Computed values

We ran r²SCANh on SrIn$_2$As$_2$ [P6$_3$/mmc, no. 194] and found that its net magnetic moment is 0.00 μB/formula unit.
We ran r²SCAN+rVV10 on BiScO$_2$ [P$\bar{3}$, no. 147] and found that its net magnetic moment is 0.00 μB/formula unit.